First-principles data

Measurements on BaAl2Se4 (P4/nnc) find a density of 4.18 g/cm³ (directly measured density). We ran r²SCAN+rVV10 on BaAl2Se4 (P4/nbm) and found that its ρ is 4.23 g/cm^3, its formation energy ΔE<sub>cp</sub> relative to the most competing phases is -56 meV atom⁻¹ and its cohesive energy (E<sub>coh</sub>) is 4.45 eV atom⁻¹.

As measured, unstrained ZrC (cubic, Fm-3m) has a density of 6.73 g/cm³ (293 K). When rock-salt ZrC (Fm-3m) (-1.5% biaxial strain in the (001) plane) is calculated with DFT-PBEsol, the ρ is 6.899 g/cm^3, the mean nearest-neighbor separation is 2.299 angstrom, the minimum first-shell coordination distance d<sub>min</sub> of C is 2.299 angstrom, the d<sub>max</sub> from C to its first coordination shell is 2.350 angstrom and the ε<sub>zz</sub> (z normal to the (001) plane) is 0.655 %.